Crystal; Space group; Theory; Remark; Result
Ge4SnSSe4; No. 160; PET-MAD-S 1.6 (machine-learned potential); doubtful: it relaxed to a cell whose proportions differ from the given one's by over 8%; "unit cell volume (hexagonal axes, 30 atoms) 726.8 Å³; volume per atom 24.23 Å³"
hexagonal WC; P-6m2; r²SCAN; -; unit cell volume (Z = 1) 20.83 Å³
TbCu3Te3; No. 148; r²SCAN; -; unit cell volume (hexagonal axes, 42 atoms) 1004 Å³
VRh2Pt; No. 123; r²SCAN; -; "unit cell volume 55.24 Å³; number of formula units Z 1"